Crystal	Space group	System	Theory	Remark	Result
NaCu2HfCl8	P-1	-	r2SCAN+U+rVV10	-	magnitude of ms(Cu) with SOC 0.32 Bohr magnetons
NiMoF6	R-3	-	HSE06	-	calculated direct band gap 2.340 eV; maximum site-projected spin moment 1.804 Bohr magnetons
CoIn6Bi2	P-62m	-	r2SCAN+rVV10	-	band center ε_6s − EF of occupied Bi states -10.75 eV; 6p orbital population per Bi atom (occupied states) 3.1; band center ε_6p − EF of occupied Bi states -2.94 eV
Ba5Ag2Ga	I4/mcm	-	r2SCAN	-	bulk modulus 17.2 GPa
Ca6RuO8	Fm-3m	-	r2SCAN	-	MFA critical temperature Tc 7.4 K; Weiss temperature θW -22 K; bandwidth of the spin-wave dispersion 5.5 meV; maximum spin wave speed c_max 3.9 km/s; smallest spin wave velocity 2.7 km/s
KNbS2	P63/mmc	-	r2SCAN	-	Nb NQCC (absolute value) 31.6 MHz; maximum niobium nuclear quadrupole resonance (NQR) frequency 5.26 MHz; main component Vzz of the EFG tensor at S -2.11 ×10²¹ V/m²; (Vxx − Vyy)/Vzz at the S site 0.00; S NQCC (absolute value) 3.53 MHz; maximum sulfur nuclear quadrupole resonance (NQR) frequency 1.77 MHz
LiTaSiO5	C2/c	-	r2SCAN	-	me* (DOS) 3.2 m_0; CB effective density of states at room temperature 1.4e+20 cm⁻³; E_CB2 − E_CB1 0.26 eV; effective mass of a hole (m*h) 3.3 m_0; mdh* 7.9 m_0; valence band effective density of states Nv at room temperature 5.6e+20 cm⁻³
Tl3CrSb2Te6	C2/m	-	r2SCAN+rVV10	-	D(EF) with spin-orbit interaction 0.05 per eV per atom
Sc2TeSe2	Immm	-	r2SCAN+rVV10	-	rms vibrational amplitude of scandium along a single axis at T = 298 K 0.096 Å; rms vibrational amplitude of tellurium along a single axis at T = 298 K 0.137 Å; rms vibrational amplitude of selenium along a single axis at T = 298 K 0.092 Å
NaBiPo2	R-3m	-	r2SCAN+rVV10	-	calculated smallest direct gap 0.88 eV; calculated Eg (with SOC) 0.00 eV
FeRhSe2	P-4m2	2D slab, 3 layers	PBEsol+DMFT	-	largest paramagnetic-state d-shell local moment at long times 0.477 Bohr magnetons; largest instantaneous d-shell magnetic moment 1.963 Bohr magnetons; quasiparticle mass enhancement 1.402
Cs2LiIrCl6	P-3m1	-	r2SCAN+rVV10	-	calculated Eg^dir (with SOC) 2.23 eV
CeGdCu2O2Te2	P4mm	-	r2SCAN	-	main component Vzz of the EFG tensor at Gd 18.3 ×10²¹ V/m²; (Vxx − Vyy)/Vzz at the Gd site 0.07; Gd NQCC (absolute value) 563 MHz; maximum gadolinium nuclear quadrupole resonance (NQR) frequency 282 MHz; main component Vzz of the EFG tensor at Cu -0.61 ×10²¹ V/m²; (Vxx − Vyy)/Vzz at the Cu site 0.50
NaAc(TeO3)2	C2/c	-	r2SCAN	-	distance to the convex hull 42 meV atom⁻¹; cohesive energy 4.58 eV atom⁻¹; density ρ 5.63 g/cm3; formation energy with SOC -1.945 eV atom⁻¹
Sr6InCr(BO3)6	R-3	-	HSE06	-	largest magnitude of the magnetisation integrated over one Cr-centred atomic sphere 2.47 Bohr magnetons
orthorhombic HoCoO3	-	on the r2SCAN+U structure	CAM-B3LYP	4f levels left out	calculated band gap Eg 6.46 eV